- monoclinic AuRhGe$_{2}$S$_{6}$ (space group Pm): r²SCAN+rVV10 volume of the conventional unit cell (20 atoms) 415.2 Å³
- BaSn2Te3 (space group P-3m1): revTPSS volume of the conventional unit cell 213.6 Å³, number of atoms in the cell 6
- filled skutterudite LaFe$_{4}$P$_{12}$: DFT-LDA volume of the conventional unit cell 458.7 Å³, number of formula units Z 2
- Ca2Ni3RhSi4 (space group P-4m2): r2SCAN meta-GGA volume of the conventional unit cell (10 atoms) 152.1 Å³
- orthorhombic lanthanum aluminum germanide La$_{3}$Al$_{2}$Ge$_{2}$ (space group Immm): GGA-PBE volume of the conventional unit cell (14 atoms) 367.9 Å³
- hexagonal Hg$_{2}$NCl (space group P6$_{3}$/mmc): SOGGA volume of the conventional unit cell 419.3 Å³, number of atoms in the cell 16, volume per atom 26.21 Å³
- monoclinic potassium barium iron sulfide KBa$_{7}$Fe$_{4}$S$_{16}$ (space group Pm): r²SCAN+rVV10 volume of the conventional unit cell (28 atoms) 711.5 Å³, volume per atom 25.41 Å³
- TaPt2Cu (space group I4/mmm): HSE06 hybrid DFT volume of the conventional unit cell (Z = 2) 117.9 Å³, volume per atom 14.74 Å³